monoclinic RhPtCa₂O₆ [P2₁/m] by DFT-r2SCAN => cell volume (Z = 2) 225.2 Å³, volume per atom 11.26 Å³
orthorhombic Li₂GeO₃ [Cmc2₁] by B3LYP => cell volume 259.7 Å³, number of formula units Z 4
monoclinic RhRu₂ [C2/m] by DFT-PBEsol => cell volume (12 atoms) 160.8 Å³
hexagonal Ga₂Th [P6/mmm] by DFT-r2SCAN => cell volume 66.58 Å³, number of formula units Z 1
CsSnI3 [Pnma] by optB88-vdW (remark: it relaxed far from the starting structure) => cell volume 923.0 Å³, number of formula units Z 4, volume per atom 46.15 Å³
tetragonal Cd₃Mg₂TeS₄ [I4̄m2] by DFT-r2SCAN => cell volume 519.2 Å³, number of formula units Z 2
cubic WVNbTi [F4̄3m] by DFT (LDA) => cell volume 240.9 Å³, number of formula units Z 4
Sn [Pm-3m] by DFT-PBEsol => cell volume (1 atom) 28.41 Å³, volume per atom 28.41 Å³
tetragonal SnFeCu₂S₄ [P4̄2m] by DFT-r2SCAN => cell volume 157.6 Å³, number of atoms in the cell 8
tetragonal RuBaPF [P4/nmm] by DFT-r2SCAN => cell volume 156.2 Å³, number of atoms in the cell 8
monoclinic VCa₃O₄ [P2/c] by SevenNet-l3i5 (machine-learned potential) => cell volume 210.2 Å³, number of atoms in the cell 16
orthorhombic Cd₄Dy [Imma] by DFT-r2SCAN => cell volume (Z = 4) 460.6 Å³
trigonal In₄NP₃ [P3m1] by r2SCAN+rVV10 => cell volume (8 atoms) 182.6 Å³
rhombohedral PdTcS₃O₁₂ [R3̄] by DFT-r2SCAN => cell volume (hexagonal axes, Z = 6) 1369 Å³, volume per atom 13.42 Å³
orthorhombic Ti₂Ta₂CN [Imm2] by DFT-PBEsol => cell volume (Z = 2) 157.9 Å³
tetragonal NiSrSi [P4/nmm] by DFT-r2SCAN => cell volume 142.0 Å³, number of atoms in the cell 6
hexagonal SiSe₂ [P6₃22] by rev-vdW-DF2 => cell volume 418.8 Å³, number of formula units Z 4
trigonal Sr₂H₃I [P3̄m1] by DFT-r2SCAN => cell volume (6 atoms) 119.3 Å³
tetragonal Ti₂MnSr₂O₇ [P4̄2₁m] by PBE+U => cell volume (24 atoms) 394.8 Å³, volume per atom 16.45 Å³
ZnMn2Se4 [Fd-3m] by MACE-MPA-0 (machine-learned potential) => cell volume 1220 Å³, number of formula units Z 8
tetragonal Ag₈Au [I4/mmm] by EAM (force field) => cell volume 306.0 Å³, number of formula units Z 2
trigonal AuNa₂As [P3₁21] by DFT-r2SCAN => cell volume (12 atoms) 292.6 Å³, volume per atom 24.38 Å³
tetragonal Zn₂CdMg [I4̄m2] by DFT (LDA) => cell volume 132.0 Å³, number of formula units Z 2
Ba3SrSn4O12 [Pmm2] by rigid-ion Morse (force field) (remark: doubtful) => cell volume (20 atoms) 278.0 Å³